{"compound": "SrPuO3", "space_group": "Pnma", "method": "r2SCAN+U", "6d orbital population per Pu atom (occupied states)": 1.5, "plutonium 6d band centre (filled states only, valence band top at zero) [eV]": -3.76, "5f orbital population per Pu atom (occupied states)": 4.8, "plutonium 5f band centre (filled states only, valence band top at zero) [eV]": -1.55, "2p orbital population per O atom (occupied states)": 4.9, "oxygen 2p band centre (filled states only, valence band top at zero) [eV]": -2.97}
{"compound": "CaIn2Bi3", "space_group": "C2/c", "method": "r2SCAN+rVV10", "5s orbital population per In atom (occupied states)": 1.4, "band center ε_5s − EF of occupied In states [eV]": -4.87, "5p orbital population per In atom (occupied states)": 1.8, "6s orbital population per Bi atom (occupied states)": 1.8, "band center ε_6s − EF of occupied Bi states [eV]": -10.83, "6p orbital population per Bi atom (occupied states)": 3.4}
{"compound": "RaHf(PO4)2", "space_group": "C2/m", "method": "DFT-r2SCAN", "5d orbital population per Hf atom (occupied states)": 1.7, "hafnium 5d band centre (filled states only, valence band top at zero) [eV]": -4.00, "3p orbital population per P atom (occupied states)": 1.0, "phosphorus 3p band centre (filled states only, valence band top at zero) [eV]": -4.76, "2p orbital population per O atom (occupied states)": 5.1, "oxygen 2p band centre (filled states only, valence band top at zero) [eV]": -2.49}
{"compound": "Fr2NaMnAs2", "space_group": "Ibam", "method": "r2SCAN+rVV10", "3d orbital population per Mn atom (occupied states)": 5.4, "band center ε_3d − EF of occupied Mn states [eV]": -3.17, "4s orbital population per As atom (occupied states)": 1.8, "band center ε_4s − EF of occupied As states [eV]": -10.14, "4p orbital population per As atom (occupied states)": 4.5, "band center ε_4p − EF of occupied As states [eV]": -1.84}